Calculated properties

Compound; Symmetry; Case; Method; Result
Ba2Sr2In3; R-3m; -; r²SCAN; "shear modulus 12.5 GPa; Young's modulus 31.1 GPa; Poisson ratio 0.24; density 4.62 g/cm³; hydrostatic bulk modulus 19.8 GPa; universal anisotropy index 0.09"
WTi2Mo2C5; R3m; -3.6% biaxial strain in the (0001) plane; GGA-PBEsol; calculated band gap 0.00 eV
LaAgTeSe; P21/c; -; r²SCAN+rVV10; "hole mass (at 5° from [101]) 0.25 m_e; hole mass (at 13° from [10−1]) 0.80 m_e; hole mass (along b) 0.88 m_e"
MgMoN2(10-10)/perovskite CaSnO3(010) interface; -; -; r²SCAN+rVV10 with HSE06 band edges; "valence offset (film less substrate) 4.33 eV; conduction offset (film less substrate) 1.40 eV"
Sr2Ca2Bi2O; I4/mmm; at 300 K; r²SCAN+rVV10; "median speed (heat carriers along the best direction) 1.9 km/s; median lifetime (heat carriers along the best direction) 12 ps"
Na3LiTh2Se6; C2/m; -; r²SCAN+rVV10; "energy above hull 9 meV/atom; cohesive energy 4.57 eV/atom; density 5.35 g/cm³; formation energy with spin-orbit coupling -1.744 eV/atom"
Y4RuPd2; R-3m; 99Ru Mössbauer spectrum; r²SCAN; "isomer shift against Ru metal (Ru) -0.04 mm/s; quadrupole coupling (Ru) 0.11 mm/s; field gradient Vzz (Ru) 1.44 ×10²¹ V/m²; field gradient's asymmetry (Ru) 0.00"
LiV6O15; Cm; -; r²SCAN; formation energy -2.50 eV/atom